DFT results

cubic As4 Ga1 In3 in P-43m / PBE+D3 / unit cell volume: 221.8 Å³ / number of formula units Z: 1
monoclinic Ag1 Au1 N2 O6 in P2 / GGA-PBEsol / unit cell volume: 131.8 Å³ / number of atoms in the cell: 10
cubic C1 Co3 Gd3 in Fd-3m / PBE+U / unit cell volume (112 atoms): 2045 Å³
Cd3In2Si3O12 in Ia-3d / HSE / unit cell volume: 1856 Å³ / number of atoms in the cell: 160